{"formula": "Ti2SrBaO6", "sg": "No. 225", "xc": "PET-MAD-S 1.6 (machine-learned potential)", "unit-cell volume (40 atoms) [Å³]": 494.1}
{"formula": "Ga2ZnSiAs4", "sg": "No. 121", "xc": "r²SCAN", "unit-cell volume [Å³]": 353.6, "number of atoms in the cell": 16}
{"formula": "TiNaF5", "sg": "No. 71", "xc": "GGA-PBEsol", "unit-cell volume [Å³]": 209.4, "number of atoms in the cell": 14}
{"formula": "Ga4NP2As", "sg": "No. 25", "xc": "DFT-LDA", "unit-cell volume (Z = 1) [Å³]": 142.7}
{"formula": "Ga6InP5As2", "sg": "No. 160", "xc": "GFN1-xTB (tight binding)", "unit-cell volume (hexagonal axes) [Å³]": 971.8, "number of atoms in the cell": 42, "volume per atom [Å³]": 23.14}
{"formula": "La10GaSi5", "sg": "C2", "xc": "r²SCAN", "unit-cell volume (Z = 2) [Å³]": 918.1}
{"formula": "LaI3", "sg": "No. 176", "xc": "GGA-PBEsol", "unit-cell volume [Å³]": 303.8, "number of formula units Z": 2, "volume per atom [Å³]": 37.98}
{"formula": "InSe", "sg": "Pnnm", "xc": "GGA-PBE", "unit-cell volume (8 atoms) [Å³]": 230.1, "volume per atom [Å³]": 28.76}
{"formula": "Bi2Sr3Se4Te2", "sg": "No. 166", "xc": "optB88-vdW", "unit-cell volume (hexagonal axes) [Å³]": 1061, "number of formula units Z": 3}
{"formula": "Al8HfSc3", "sg": "No. 156", "xc": "BEEF-vdW", "unit-cell volume (Z = 1) [Å³]": 213.8, "volume per atom [Å³]": 17.82}
{"formula": "Cu3Te2", "sg": "No. 99", "xc": "PET-OMAD-S (machine-learned potential)", "unit-cell volume (5 atoms) [Å³]": 94.21}
{"formula": "GaNiPdTi", "sg": "No. 216", "xc": "GGA-PBEsol", "unit-cell volume (16 atoms) [Å³]": 217.0}